LAK run on tetragonal monostrontium ruthenate [I4/mcm] finished: net moment = 2.01 μB per formula unit
DFT-r2SCAN run on tetragonal Au2RuReNb2 [P4mm] (remark: the magnetic order is undecided) finished: net moment = 0.61 μB per formula unit
WC run on tetragonal Zn2Fe [I4_1/amd] finished: net moment = 2.21 μB per formula unit
DFT-r2SCAN run on cubic Fe4Ti3ZrSb4 [P-43m] finished: net moment = 3.98 μB per formula unit
DFT-r2SCAN run on tetragonal lithium orthothiogermanate [I-4] finished: net moment = 0.00 μB per formula unit
DFT-r2SCAN run on cubic NiV6Ge [Pm-3] finished: net moment = 3.08 μB per formula unit
DFT-r2SCAN run on CrPt6Sb [P4/mmm] finished: net moment = 3.89 μB per formula unit
DFT-r2SCAN run on hexagonal TaUB4 [P6/mmm] finished: net moment = 0.00 μB per formula unit
MS-PBEl run on tetragonal Ru3MnNbTa [I4/mmm] (remark: another spin order may be lower) finished: net moment = 4.47 μB per formula unit
DFT-r2SCAN run on monoclinic Ca5Sr5Ba2 [C2/m] finished: net moment = 0.00 μB per formula unit
DFT-PBE run on Cs2CrI6 [Fm-3m] finished: net moment = 0.00 μB per formula unit
r²SCAN+U run on monoclinic CrMgP4O12 [C2/c] finished: net moment = 4.00 μB per formula unit
DFT-HSE06 run on rhombohedral Mo2Ba3O9 [R-3c] finished: net moment = 0.00 μB per formula unit
DFT-PBEsol run on monoclinic Ru2Bi3ScO9 [C2/m] (remark: another spin order may be lower) finished: net moment = 1.98 μB per formula unit
r²SCAN+rVV10 run on Y4Sb3Se [Cmmm] finished: net moment = 0.00 μB per formula unit
DFT-r2SCAN run on orthorhombic Hg4Na3Rb [Pmma] finished: net moment = 0.00 μB per formula unit
HSEsol run on cubic ZnCd3Se4 [P-43m] finished: net moment = 0.00 μB per formula unit
DFT-PBEsol run on Mn2FeNi3 [Pmmm] (remark: another spin order may be lower) finished: net moment = 11.39 μB per formula unit
DFT-r2SCAN run on rhombohedral CuIr2Fe [R-3m] finished: net moment = 0.00 μB per formula unit
DFT-r2SCAN run on tetragonal SnIn2Pr [P4/mmm] (remark: 4f moments left out) finished: net moment = 0.00 μB per formula unit
DFT-r2SCAN run on Gd5Au2Te [I4/mcm] finished: net moment = 39.82 μB per formula unit
DFT-HSE06 run on β-osmium tetraphosphide [P-1] finished: net moment = 0.00 μB per formula unit
r²SCAN+U run on rhombohedral ReVF6 [R3] finished: net moment = 0.00 μB per formula unit
r²SCAN+rVV10 run on tetragonal Mn2Sr2OSe2F2 [I4/mmm] finished: net moment = 0.00 μB per formula unit